When CdSi5As2 (P-4m2, No. 115) is calculated with r2SCAN+rVV10, the unit-cell volume (Z = 1) is 174.7 Å³.
We ran r2SCAN+rVV10 on HgNb2S4 (R-3m, No. 166) and found that its volume of the conventional unit cell (hexagonal axes, Z = 3) is 428.8 Å³.